First-principles data

tetragonal CsAtF in I4/mmm / r2SCAN+rVV10 / unit-cell volume (12 atoms) 414.8 Å³ / volume per atom 34.57 Å³
tetragonal Tm2CoIn8 in P4/mmm / r2SCAN meta-GGA / unit-cell volume (Z = 1) 246.9 Å³ / volume per atom 22.45 Å³
rhombohedral AuAgZn6 in R-3m / DFT (PBEsol) / unit-cell volume (hexagonal axes, 24 atoms) 342.3 Å³
Nd2YSbO7 in C2221 / DFT (PBEsol) / unit-cell volume 625.2 Å³ / number of formula units Z 4
monoclinic CuTiTeO6 in C2/c / r2SCAN meta-GGA / unit-cell volume 407.9 Å³ / number of atoms in the cell 36 / volume per atom 11.33 Å³
monoclinic HgIn2Te2Se2 in P2 / DFT (PBEsol) / unit-cell volume 221.1 Å³ / number of formula units Z 1 / volume per atom 31.59 Å³
tetragonal Nb2Mg in I4/mmm / r2SCAN meta-GGA / unit-cell volume 114.6 Å³ / number of atoms in the cell 6 / volume per atom 19.10 Å³
tetragonal BeHgGe2P4 in I-4 / PET-OMAD-S (machine-learned potential) / unit-cell volume (16 atoms) 312.3 Å³
monoclinic In2Ga3As4Sb in Cm / DFT (PBEsol) / unit-cell volume 520.9 Å³ / number of formula units Z 2
monoclinic AgBi2S3Cl in P21/m / r2SCAN meta-GGA / unit-cell volume (Z = 2) 331.1 Å³
cubic Mg2Hf3O8 in P4332 / r2SCAN0 / unit-cell volume 658.3 Å³ / number of atoms in the cell 52 / volume per atom 12.66 Å³
triclinic W4Mo in P-1 / PET-OMat-S (machine-learned potential) / unit-cell volume 80.47 Å³ / number of formula units Z 1
tetragonal Cu3P2 in P42/nmc / MACE-MPA-0 (machine-learned potential) / unit-cell volume 635.5 Å³ / number of formula units Z 8 / volume per atom 15.89 Å³
trigonal Ge3Si in P3m1 / PET-OMat-S (machine-learned potential) / unit-cell volume 91.49 Å³ / number of formula units Z 1
BaIn2 in Imma / r2SCAN meta-GGA / unit-cell volume 391.2 Å³ / number of formula units Z 4
orthorhombic La3AsS2 in Immm / HSEsol / unit-cell volume (12 atoms) 311.4 Å³
rhombohedral Ti3Si4C7 in R3m / SevenNet-0 (machine-learned potential) / unit-cell volume (hexagonal axes) 484.2 Å³ / number of formula units Z 3
tetragonal LiFe(O2)2 in P42/n / r2SCAN+U / unit-cell volume 162.0 Å³ / number of formula units Z 2
Ga2NAs in P3m1 / MACE-MPA-0 (machine-learned potential) / unit-cell volume 69.26 Å³ / number of atoms in the cell 4 / volume per atom 17.31 Å³
rhombohedral Y2TeH4 in R-3m / DFT (PBEsol) / unit-cell volume (hexagonal axes) 278.7 Å³ / number of formula units Z 3
monoclinic Tl2NbVBr6 in P21/m / r2SCAN+U+rVV10 / unit-cell volume 579.8 Å³ / number of formula units Z 2
orthorhombic Sr3Zn4 in Immm / HSE06 hybrid DFT / unit-cell volume (Z = 2) 421.5 Å³ / volume per atom 30.11 Å³
tetragonal NbTiGe in I4/mmm / r2SCAN+rVV10 / unit-cell volume 194.8 Å³ / number of formula units Z 4
trigonal TiV2S4Se2 in P-3m1 / rVV10 / unit-cell volume 175.3 Å³ / number of formula units Z 1
monoclinic BaSrGa2F10 in C2 / SevenNet-l3i5 (machine-learned potential) / unit-cell volume 480.0 Å³ / number of formula units Z 2
orthorhombic CaAgTl2Al in F222 / r2SCAN meta-GGA / unit-cell volume (20 atoms) 496.0 Å³ / volume per atom 24.80 Å³
monoclinic Y2Ga3Al3N8 in Pm / PET-OMAD-S (machine-learned potential) / unit-cell volume 191.6 Å³ / number of atoms in the cell 16 / volume per atom 11.98 Å³
tetragonal HgIn2SiAs4 in I-42m / HSE06+D3 / unit-cell volume 401.6 Å³ / number of formula units Z 2
rhombohedral Ni3Fe in R-3m / PET-OMat-S (machine-learned potential) / unit-cell volume (hexagonal axes) 131.7 Å³ / number of atoms in the cell 12 / volume per atom 10.98 Å³
tetragonal CuAu3Ga2Al2Te8 in P-4 / HSE06 hybrid DFT / unit-cell volume 470.9 Å³ / number of formula units Z 1 / volume per atom 29.43 Å³
tetragonal ThN in P4/nmm / r2SCAN meta-GGA / unit-cell volume (4 atoms) 101.2 Å³
monoclinic NaAsS2 in C2/c / DFT (PBE) / unit-cell volume 374.9 Å³ / number of formula units Z 4